Calculated properties

r2SCAN+rVV10 run on CdCr₂C (R3m) (remark: another spin order may be lower) finished: magnetic moment = 3.31 μB/formula unit
DFT-PBEsol run on Ni₂Pd₂Pt₄FeMn₁₁ (I4mm) (remark: doubtful; another spin order may be lower) finished: magnetic moment per formula unit = 37.31 μB